DFT results

RbLi2AcSb2 [P-3m1, no. 164] by r²SCAN + spin-orbit coupling -> split-off energy Δ$_{so}$ 0.62 eV, SOC-induced valence-band spin splitting 0.00 meV, VB spin-splitting coefficient α 0.00 eV Å, conduction-band spin splitting Δ$_c$ 0.00 meV, spin-splitting strength α in the conduction band 0.00 eV Å